Calculated properties

formula  symmetry  method  result
NiGe2  No. 64  DFT-r2SCAN  volume of the unit cell 355.4 Å³; number of atoms in the cell 24
K4AgAuSb2  C2/m  DFT-PBEsol  volume of the unit cell (16 atoms) 526.1 Å³; volume per atom 32.88 Å³
Al2O3  No. 148  DFT (LDA)  volume of the unit cell (hexagonal axes) 263.8 Å³; number of atoms in the cell 30
chalcopyrite CdGeP2  I-42d  DFT-PBEsol  volume of the unit cell (16 atoms) 354.6 Å³
CaCu2P2  No. 139  PET-OMat-S (machine-learned potential)  volume of the unit cell 157.0 Å³; number of atoms in the cell 10; volume per atom 15.70 Å³
Mg3Zn2CdTe6  No. 157  DFT-r2SCAN  volume of the unit cell (12 atoms) 386.1 Å³
Sm2Rh3Ge  No. 166  DFT-r2SCAN  volume of the unit cell (hexagonal axes, 18 atoms) 325.4 Å³; volume per atom 18.08 Å³
B27 FeB  -  DFT-r2SCAN  volume of the unit cell 65.04 Å³; number of atoms in the cell 8
CuSbTe  Pmn21  N12  volume of the unit cell 138.1 Å³; number of formula units Z 2; volume per atom 23.02 Å³
PbSb2O6  No. 146  DFT-PBEsol  volume of the unit cell (hexagonal axes) 397.7 Å³; number of atoms in the cell 27
CrSe  No. 119  DFT-r2SCAN  volume of the unit cell 85.93 Å³; number of atoms in the cell 4
CaHfPd7Hg3  No. 6  DFT-PBEsol  volume of the unit cell 220.5 Å³; number of formula units Z 1
AlMoO4  C2/m  r2SCAN+U  volume of the unit cell (24 atoms) 277.4 Å³
Cr2N  No. 194  DFT-HSE06  volume of the unit cell (Z = 2) 53.64 Å³; volume per atom 8.940 Å³
Bi2Se3  No. 166  GFN1-xTB (tight binding)  volume of the unit cell (hexagonal axes, Z = 3) 367.9 Å³; volume per atom 24.53 Å³
CaPd5  No. 191  DFT-PBEsol  volume of the unit cell 105.0 Å³; number of atoms in the cell 6
NiAs-type RhTe  -  PET-MAD-S 1.6 (machine-learned potential)  volume of the unit cell 80.39 Å³; number of formula units Z 2
Pb3Zr2TiO9  No. 156  DFT-r2SCAN  volume of the unit cell 208.9 Å³; number of atoms in the cell 15
NaSnF2I  No. 11  PET-MAD-S 1.6 (machine-learned potential)  volume of the unit cell 231.8 Å³; number of atoms in the cell 10
CuAl2-type CuIn2  -  DFT-PBEsol  volume of the unit cell 229.2 Å³; number of formula units Z 4
HfMn6Sn4As2  No. 191  DFT-r2SCAN  volume of the unit cell 238.3 Å³; number of atoms in the cell 13
MoReS4  Cm  r2SCAN+D3(BJ)  volume of the unit cell 428.3 Å³; number of formula units Z 4
CePtBi  F-43m  DFT-r2SCAN  volume of the unit cell (12 atoms) 323.8 Å³
RuRh4Ti5  No. 123  DFT-r2SCAN  volume of the unit cell (10 atoms) 146.7 Å³